{"formula": "PtAuZn2", "sg": "No. 47", "xc": "r2SCAN", "mean Bader charge on platinum atoms [e]": -0.71, "mean Bader charge on gold atoms [e]": -0.53, "mean Bader charge on zinc atoms [e]": 0.62}
{"formula": "CH3O3", "sg": "No. 14", "xc": "r²SCAN+rVV10", "mean Bader charge on carbon atoms [e]": 1.76, "mean Bader charge on hydrogen atoms [e]": 0.65, "mean Bader charge on oxygen atoms [e]": -1.24}
{"formula": "SrCa2Ag", "sg": "No. 99", "xc": "r2SCAN", "mean Bader charge on strontium atoms [e]": 1.09, "mean Bader charge on calcium atoms [e]": 0.35, "mean Bader charge on silver atoms [e]": -1.80}
{"formula": "Gd3TaO7", "sg": "C2221", "xc": "r2SCAN", "mean Bader charge on gadolinium atoms [e]": 2.17, "mean Bader charge on tantalum atoms [e]": 3.03, "mean Bader charge on oxygen atoms [e]": -1.37}
{"formula": "Ca2Y2Pt3", "sg": "No. 166", "xc": "r2SCAN", "mean Bader charge on calcium atoms [e]": 1.31, "mean Bader charge on yttrium atoms [e]": 1.69, "mean Bader charge on platinum atoms [e]": -2.00}
{"formula": "LiRu2O4", "sg": "No. 62", "xc": "r2SCAN", "mean Bader charge on lithium atoms [e]": 0.92, "mean Bader charge on ruthenium atoms [e]": 1.64, "mean Bader charge on oxygen atoms [e]": -1.05}
{"formula": "Y3Sc7Ir4", "sg": "C2/m", "xc": "r2SCAN", "mean Bader charge on yttrium atoms [e]": 1.52, "mean Bader charge on scandium atoms [e]": 1.16, "mean Bader charge on iridium atoms [e]": -3.17}
{"formula": "La2RuIr3As4", "sg": "No. 115", "xc": "r2SCAN", "mean Bader charge on lanthanum atoms [e]": 1.60, "mean Bader charge on ruthenium atoms [e]": -0.22, "mean Bader charge on iridium atoms [e]": -0.81, "mean Bader charge on arsenic atoms [e]": -0.14}
{"formula": "PdPt14Sb", "sg": "No. 65", "xc": "r2SCAN", "mean Bader charge on palladium atoms [e]": 0.05, "mean Bader charge on platinum atoms [e]": -0.08, "mean Bader charge on antimony atoms [e]": 1.04}
{"formula": "Nb4GaGe", "sg": "No. 124", "xc": "r2SCAN", "mean Bader charge on niobium atoms [e]": 0.60, "mean Bader charge on gallium atoms [e]": -1.12, "mean Bader charge on germanium atoms [e]": -1.26}
{"formula": "CsHgHF6", "sg": "No. 8", "xc": "r2SCAN", "mean Bader charge on cesium atoms [e]": 0.96, "mean Bader charge on mercury atoms [e]": 1.91, "mean Bader charge on hydrogen atoms [e]": 0.74, "mean Bader charge on fluorine atoms [e]": -0.60}
{"formula": "Na2VSiO4(CO3)", "sg": "No. 11", "xc": "r²SCAN+U", "mean Bader charge on sodium atoms [e]": 0.90, "mean Bader charge on vanadium atoms [e]": 2.26, "mean Bader charge on silicon atoms [e]": 3.32, "mean Bader charge on carbon atoms [e]": 2.38, "mean Bader charge on oxygen atoms [e]": -1.39}
{"formula": "antifluorite Li2Te", "sg": "Fm-3m", "xc": "r2SCAN", "mean Bader charge on lithium atoms [e]": 0.88, "mean Bader charge on tellurium atoms [e]": -1.76}
{"formula": "Sc4NbZn5", "sg": "No. 123", "xc": "r2SCAN", "mean Bader charge on scandium atoms [e]": 1.45, "mean Bader charge on niobium atoms [e]": 0.49, "mean Bader charge on zinc atoms [e]": -1.25}
{"formula": "Ba3GdScS6", "sg": "No. 167", "xc": "r²SCAN+rVV10", "mean Bader charge on barium atoms [e]": 1.49, "mean Bader charge on gadolinium atoms [e]": 1.89, "mean Bader charge on scandium atoms [e]": 1.85, "mean Bader charge on sulfur atoms [e]": -1.37}
{"formula": "Pm2O3", "sg": "No. 12", "xc": "r2SCAN", "mean Bader charge on promethium atoms [e]": 2.15, "mean Bader charge on oxygen atoms [e]": -1.43}